First-principles data

formula & space group & theory & result \\
\hline
PbMo2O8 & I-4 & r2SCAN+U & conventional cell volume (22 atoms) 283.6 Å³ \\
Sc$_3$Ir$_{10}$Zn$_7$ & C2/m, monoclinic & r²SCAN & conventional cell volume (40 atoms) 574.8 Å³ \\
Ti$_3$ZnC$_2$ & P6$_3$/mmc, hexagonal & GGA-PBEsol & conventional cell volume 147.4 Å³; number of atoms in the cell 12 \\
ScNbSi4 & I4/mmm & GGA-PBE & conventional cell volume (Z = 2) 211.1 Å³ \\
Fe$_2$Co$_4$Ni$_3$Pd & P1, triclinic & EAM (force field) & conventional cell volume (Z = 1) 115.8 Å³ \\
Ta2ReTe3S3 & Cm & r2SCAN+D3(BJ) & conventional cell volume 411.7 Å³; number of formula units Z 2 \\
TaP$_2$ (tantalum diphosphide) & C2/m, monoclinic & r²SCAN & conventional cell volume (12 atoms) 191.3 Å³ \\
IrGe & Pnma, orthorhombic & HSEsol & conventional cell volume (8 atoms) 120.5 Å³ \\
In2Ga3N5 & Imm2 & r²SCAN & conventional cell volume 258.6 Å³; number of formula units Z 2 \\
Mg$_4$SiGeO$_8$ & I$\bar{4}$, tetragonal & GGA-PBEsol & conventional cell volume 325.3 Å³; number of formula units Z 2 \\
orthorhombic UB$_2$C & - & GGA-PBEsol & conventional cell volume 83.66 Å³; number of formula units Z 2 \\
MoO$_3$ (molybdic anhydride) & P4/nmm, tetragonal & PET-OMAD-S (machine-learned potential) & conventional cell volume (8 atoms) 112.6 Å³; volume per atom 14.07 Å³ \\